Calculated properties

GaAs/Al0.4375Ga0.5625As0.8125Sb0.1875 on GaAs(001) / HSE06+SOC / electron barrier from the first layer into the second: 0.305 eV / hole barrier from the first layer into the second: -0.064 eV / calculated first layer's gap: 1.304 eV / calculated second layer's gap: 1.546 eV
Al0.875Ga0.125N/Al0.3125Ga0.6875N on GaN(0001) / HSE06+SOC / electron barrier from the first layer into the second: -0.757 eV / calculated first layer's gap: 4.799 eV / calculated second layer's gap: 3.795 eV
interface of AlxGa1−xN (x = 0.625) with AlxGa1−xN (x = 0.75) on a (10−10) AlN substrate / HSE06+SOC / electron barrier from the first layer into the second: 0.153 eV / calculated first layer's gap: 4.71 eV / calculated second layer's gap: 4.99 eV
Hg0.5Zn0.5S0.0625Se0.9375/Cd0.8125Mg0.1875S on InP(001) / HSE06+SOC / electron barrier from the first layer into the second: 0.645 eV / hole barrier from the first layer into the second: 0.912 eV / calculated first layer's gap: 0.876 eV / calculated second layer's gap: 2.43 eV
interface of β-Al0.5In0.25Ga1.25O3 with β-Al1.25In0.25Ga0.5O3 on a (−201) β-Ga2O3 substrate / a dielectric-dependent hybrid+SOC / electron barrier from the first layer into the second: 0.479 eV / calculated first layer's gap: 5.183 eV / calculated second layer's gap: 5.958 eV
SrZr0.25Ti0.75O3/SrGeO3 on NdGaO3(001) / a dielectric-dependent hybrid+SOC (remark: this method failed a lab check: barrier for electrons) / electron barrier from the first layer into the second: -1.36 eV
interface of ZnxCd1−xSe (x = 0.25) with Zn0.625Mg0.375Se0.375Te0.625 on a (001) Zn0.25Cd0.75Se substrate / HSE06+SOC / electron barrier from the first layer into the second: 1.03 eV / hole barrier from the first layer into the second: -0.422 eV / calculated first layer's gap: 1.54 eV / calculated second layer's gap: 2.14 eV
interface of In0.75Ga0.25As0.25P0.75 with Al0.625Ga0.375As0.625P0.375 on a (110) GaAs0.75Sb0.25 substrate / HSE06+SOC / electron barrier from the first layer into the second: 0.415 eV / hole barrier from the first layer into the second: 0.116 eV / calculated first layer's gap: 1.300 eV / calculated second layer's gap: 1.831 eV
GaAs/Al0.9375Ga0.0625P on GaAs(001) / HSE06+SOC / electron barrier from the first layer into the second: -0.305 eV / hole barrier from the first layer into the second: 0.871 eV / calculated first layer's gap: 1.304 eV / calculated second layer's gap: 1.870 eV
In0.0625Al0.3125Ga0.625N/AlN on AlN(0001) / HSE06+SOC / electron barrier from the first layer into the second: 1.303 eV / calculated first layer's gap: 3.523 eV / calculated second layer's gap: 5.636 eV
Zn0.8125Cd0.1875Se/MgS on GaAs(001) / HSE06+SOC / electron barrier from the first layer into the second: 0.798 eV / hole barrier from the first layer into the second: 1.669 eV / calculated first layer's gap: 2.067 eV / calculated second layer's gap: 4.534 eV
interface of GaAs1−xPx (x = 0.5625) with Si1−xGex (x = 0.96875) on a (110) GaAs0.3125P0.6875 substrate / HSE06+SOC (remark: this method failed a lab check: barrier for electrons) / electron barrier from the first layer into the second: -0.479 eV
interface of AlxGa1−xN (x = 0.4375) with aluminum nitride on a (10−10) AlN substrate / HSE06+SOC / electron barrier from the first layer into the second: 0.779 eV / calculated first layer's gap: 4.33 eV / calculated second layer's gap: 5.64 eV